{"compound": "Ba2In17", "space_group": "R-3m", "method": "DFT-r2SCAN", "E above hull [meV atom⁻¹]": 70, "cohesive energy per atom [eV per atom]": 2.57, "electronic DOS g(EF) [per eV per atom]": 0.42, "unenhanced Sommerfeld coefficient γ [mJ/(mol K²)]": 18.6, "ρ_calc [g cm⁻³]": 6.80}
{"compound": "Ba2Sr2In2N", "space_group": "I4_1/amd, #141", "method": "DFT-r2SCAN", "E above hull [meV atom⁻¹]": 31, "cohesive energy per atom [eV per atom]": 3.06, "electronic DOS g(EF) [per eV per atom]": 0.63, "unenhanced Sommerfeld coefficient γ [mJ/(mol K²)]": 10.43, "ρ_calc [g cm⁻³]": 5.12}
{"compound": "BaS9", "space_group": "P1, #1", "system": "element: Ba", "method": "r²SCAN, harmonic", "high-to-low edge ratio of the lowest-lying vibrational band gap at the r2SCAN level (1 if no gap opens)": 1.05, "E_ZPE (r2SCAN) [meV atom⁻¹]": 38.8, "harmonic vibrational entropy at 298 K from r2SCAN [J/(mol K)]": 355, "r2SCAN Ba-projected mean phonon frequency ⟨ω⟩ [cm-1]": 76, "Ba-sublattice mean force constant at the r2SCAN level [N/m]": 63}
{"compound": "LuCo3B2", "space_group": "P6/mmm, #191", "experimental value": "Sommerfeld coefficient 12.42 mJ/(mol K²) (specific heat)", "method": "DFT-r2SCAN", "E above hull [meV atom⁻¹]": 7, "cohesive energy per atom [eV per atom]": 5.59, "electronic DOS g(EF) [per eV per atom]": 0.35, "unenhanced Sommerfeld coefficient γ [mJ/(mol K²)]": 4.92, "ρ_calc [g cm⁻³]": 9.89}
{"compound": "CuMn2F9", "space_group": "C2/m, #12", "method": "r²SCAN+U", "E above hull [meV atom⁻¹]": 54, "electronic DOS g(EF) [per eV per atom]": 0.008, "unenhanced Sommerfeld coefficient γ [mJ/(mol K²)]": 0.2, "ρ_calc [g cm⁻³]": 3.46}
{"compound": "YSc3Fe", "space_group": "Pm-3m, #221", "method": "DFT-r2SCAN", "E above hull [meV atom⁻¹]": 168, "cohesive energy per atom [eV per atom]": 4.06, "electronic DOS g(EF) [per eV per atom]": 1.01, "unenhanced Sommerfeld coefficient γ [mJ/(mol K²)]": 11.85, "ρ_calc [g cm⁻³]": 3.85}
{"compound": "RuPt6Ag3", "space_group": "P3m1, #156", "method": "PBEsol+DMFT", "Sommerfeld coefficient γ [mJ/(mol K²)]": 25.95}
{"compound": "CaPdPt2B", "space_group": "P4/mmm, #123", "method": "DFT-r2SCAN", "E above hull [meV atom⁻¹]": 88, "cohesive energy per atom [eV per atom]": 5.43, "electronic DOS g(EF) [per eV per atom]": 0.45, "unenhanced Sommerfeld coefficient γ [mJ/(mol K²)]": 5.30, "ρ_calc [g cm⁻³]": 11.59, "E_form (SOC) [eV per atom]": -0.654}
{"compound": "CoNiSi4", "space_group": "P4/mmm, #123", "method": "DFT-r2SCAN", "isochoric molar heat capacity at 50 K [J/(mol K)]": 9.6, "isochoric molar heat capacity at 100 K [J/(mol K)]": 44.4, "isochoric molar heat capacity at 200 K [J/(mol K)]": 101.4, "isochoric molar heat capacity at 298 K [J/(mol K)]": 124.8, "isochoric molar heat capacity at 600 K [J/(mol K)]": 142.8, "isochoric molar heat capacity at 1000 K [J/(mol K)]": 147.0}
{"compound": "arsenic (As)", "space_group": "Cmce, #64", "experimental value": "density 5.577 g/cm³ (arsenolamprite, calculated from X-ray cell); As (R-3m): cohesive energy 2.96 eV per atom, Sommerfeld coefficient 0.19 mJ/(mol K²) (low-temperature calorimetry)", "method": "r²SCAN+rVV10", "E above hull [meV atom⁻¹]": 0.0, "cohesive energy per atom [eV per atom]": 3.06, "electronic DOS g(EF) [per eV per atom]": 0.005, "unenhanced Sommerfeld coefficient γ [mJ/(mol K²)]": 0.012, "ρ_calc [g cm⁻³]": 5.28}
{"compound": "Sr2CaAl2Ge2", "space_group": "Immm, #71", "method": "DFT-r2SCAN", "E above hull [meV atom⁻¹]": 23, "cohesive energy per atom [eV per atom]": 3.53, "electronic DOS g(EF) [per eV per atom]": 0.27, "unenhanced Sommerfeld coefficient γ [mJ/(mol K²)]": 4.55, "ρ_calc [g cm⁻³]": 3.60}
{"compound": "Zr6Ni7Al16", "space_group": "Fm-3m", "method": "DFT-r2SCAN", "E above hull [meV atom⁻¹]": 0.0, "cohesive energy per atom [eV per atom]": 4.96, "electronic DOS g(EF) [per eV per atom]": 0.43, "unenhanced Sommerfeld coefficient γ [mJ/(mol K²)]": 29.6, "ρ_calc [g cm⁻³]": 5.32}
{"compound": "La3IrAl3Sn2", "space_group": "P-62m, #189", "method": "DFT-r2SCAN", "E above hull [meV atom⁻¹]": 105, "cohesive energy per atom [eV per atom]": 4.82, "electronic DOS g(EF) [per eV per atom]": 0.27, "unenhanced Sommerfeld coefficient γ [mJ/(mol K²)]": 5.85, "ρ_calc [g cm⁻³]": 6.90, "E_form (SOC) [eV per atom]": -0.801}
{"compound": "Ni8N", "space_group": "Fm-3m", "method": "PBEsol+DMFT", "Sommerfeld coefficient γ [mJ/(mol K²)]": 87.633}
{"compound": "ZnBeO2", "space_group": "I-42d, #122", "method": "r²SCAN, harmonic", "high-to-low edge ratio of the lowest-lying vibrational band gap at the r2SCAN level (1 if no gap opens)": 1.14, "E_ZPE (r2SCAN) [meV atom⁻¹]": 86.3, "harmonic vibrational entropy at 298 K from r2SCAN [J/(mol K)]": 56.4}
{"compound": "Ca3Cr2Ti3O12", "space_group": "Ia-3d, #230", "method": "r²SCAN+U", "vibrational entropy at 50 K [J/(mol K)]": 12, "vibrational entropy at 100 K [J/(mol K)]": 66, "vibrational entropy at 200 K [J/(mol K)]": 212, "vibrational entropy at 298 K [J/(mol K)]": 346, "vibrational entropy at 600 K [J/(mol K)]": 642, "vibrational entropy at 1000 K [J/(mol K)]": 882}
{"compound": "Cu2InGaS4", "space_group": "I-42m", "method": "DFT-r2SCAN", "isochoric molar heat capacity at 50 K [J/(mol K)]": 55.2, "isochoric molar heat capacity at 100 K [J/(mol K)]": 108.0, "isochoric molar heat capacity at 200 K [J/(mol K)]": 162.4, "isochoric molar heat capacity at 298 K [J/(mol K)]": 180.8, "isochoric molar heat capacity at 600 K [J/(mol K)]": 194.4, "isochoric molar heat capacity at 1000 K [J/(mol K)]": 197.6}
{"compound": "ZnSc2O4", "space_group": "Fd-3m, #227", "method": "first-order quasi-harmonic phonons in HSE06 (with r²SCAN's k-mesh correction)", "B_Reuss at room temperature from HSE06 [GPa]": 157.4, "HSE06 mean CLTE, 300 K to 1000 K [ppm/°C]": 8.7, "orientationally averaged CLTE at room temperature calculated with HSE06 [ppm/°C]": 7.3, "average Grüneisen parameter at room temperature (HSE06)": 1.30, "constant-pressure heat capacity Cp at room temperature (HSE06) [J/(mol K)]": 135.8, "rate of pressure rise with temperature at constant volume (HSE06, 300 K) [MPa/K]": 3.47}
{"compound": "Li2PdH5", "space_group": "Cmcm, #63", "method": "DFT-r2SCAN", "E above hull [meV atom⁻¹]": 51, "cohesive energy per atom [eV per atom]": 2.63, "electronic DOS g(EF) [per eV per atom]": 0.04, "unenhanced Sommerfeld coefficient γ [mJ/(mol K²)]": 0.72, "ρ_calc [g cm⁻³]": 2.87}
{"compound": "TiCo4Ge3", "space_group": "I4/mmm, #139", "system": "+1.2% biaxial strain in the (001) plane", "method": "PBEsol+DMFT", "Sommerfeld coefficient γ [mJ/(mol K²)]": 47.192}
{"compound": "Ti3Mg2", "space_group": "R-3m, #166", "method": "PBEsol+DMFT", "Sommerfeld coefficient γ [mJ/(mol K²)]": 38.550}
{"compound": "BaYNi2P2", "space_group": "P-3m1, #164", "method": "DFT-r2SCAN", "E above hull [meV atom⁻¹]": 63, "cohesive energy per atom [eV per atom]": 4.82, "electronic DOS g(EF) [per eV per atom]": 0.32, "unenhanced Sommerfeld coefficient γ [mJ/(mol K²)]": 4.50, "ρ_calc [g cm⁻³]": 5.82}
{"compound": "Ca2ZnAs2", "space_group": "Cmc2_1, #36", "method": "DFT-r2SCAN", "isochoric molar heat capacity at 50 K [J/(mol K)]": 37.0, "isochoric molar heat capacity at 100 K [J/(mol K)]": 83.0, "isochoric molar heat capacity at 200 K [J/(mol K)]": 111.5, "isochoric molar heat capacity at 298 K [J/(mol K)]": 118.5, "isochoric molar heat capacity at 600 K [J/(mol K)]": 123.0, "isochoric molar heat capacity at 1000 K [J/(mol K)]": 124.0}
{"compound": "B19 nitinol (TiNi)", "space_group": "Pmma, #51", "method": "PBEsol+DMFT", "Sommerfeld coefficient γ [mJ/(mol K²)]": 6.464}